DFT results

Ni2Se in Cmcm, #63 by r2SCAN+rVV10 → volume of the conventional unit cell (Z = 4) 182.8 Å³, volume per atom 15.23 Å³
LaSbSn2 in P4/mmm, #123 by DFT (r2SCAN) → volume of the conventional unit cell 111.9 Å³, number of formula units Z 1
RbLiMgCl4 in I4mm by DFT (PBEsol) → volume of the conventional unit cell (14 atoms) 373.5 Å³
BaO2Sr in P4/nmm, #129 by DFT (r2SCAN) → volume of the conventional unit cell 309.6 Å³, number of formula units Z 4
Ba2Ga3Si in Amm2, #38 by vdW-DF2 → volume of the conventional unit cell (Z = 2) 369.8 Å³
cobaltous sulfide in I4/m, #87 by MACE-MPA-0 (machine-learned potential) → volume of the conventional unit cell (16 atoms) 216.3 Å³
MoN4TiZn2 in P6_3/mmc, #194 by DFT (r2SCAN) → volume of the conventional unit cell (16 atoms) 168.5 Å³
Al2Au2InP5 in C222_1, #20 by SevenNet-0 (machine-learned potential) → volume of the conventional unit cell 888.9 Å³, number of formula units Z 4